Calculated properties

* PdSe (P42/m): PET-OMat-S (machine-learned potential) cell volume V 327.8 Å³, number of atoms in the cell 16
* Mo2Mn2CrFe (C2/m): DFT (r2SCAN) conventional cell volume (12 atoms) 146.5 Å³
* Al2LaCu (F-43m): DFT (PBEsol) unit-cell volume 309.4 Å³, number of formula units Z 4, volume per atom 19.34 Å³
* SmCrS3 (Pnma): DFT (r2SCAN) unit cell volume 375.2 Å³, number of atoms in the cell 20, volume per atom 18.76 Å³
* rock-salt CaS (Fm-3m): PW91 unit cell volume (Z = 4) 186.1 Å³
* CuGaGeTe4 (I-4): r2SCAN+rVV10 unit cell volume (14 atoms) 405.0 Å³
* LaTiO2N (Pna21): r2SCANh unit cell volume 246.6 Å³, number of atoms in the cell 20
* ε-FeSi: DFT-LDA cell volume V 83.96 Å³, number of formula units Z 4
* PtPdCoNi3 (R3m): DFT (PBEsol) volume of the conventional unit cell (hexagonal axes) 215.2 Å³, number of formula units Z 3
* TiCo2Pt (P4/mmm): r2SCAN+rVV10 (remark: doubtful) volume of the unit cell (4 atoms) 51.11 Å³, volume per atom 12.78 Å³
* Lu3Ni2B2N3 (I4/mmm): DFT (r2SCAN) volume of the conventional unit cell 225.8 Å³, number of formula units Z 2
* La3BiO3 (C2/m): r2SCAN+D3(BJ)-ATM unit-cell volume 625.2 Å³, number of formula units Z 4
* NaIrSe2 (R-3m): DFT-LDA volume of the conventional unit cell (hexagonal axes, 12 atoms) 236.4 Å³, volume per atom 19.70 Å³
* HfTiO4 (Pc): MACE-MPA-0 (machine-learned potential) volume of the conventional unit cell 132.8 Å³, number of atoms in the cell 12
* B4As3P (P-43m): DFT (r2SCAN) unit cell volume 105.3 Å³, number of formula units Z 1
* NiCuAl2 (P4/mmm): DFT (PBE) unit cell volume 50.86 Å³, number of formula units Z 1, volume per atom 12.72 Å³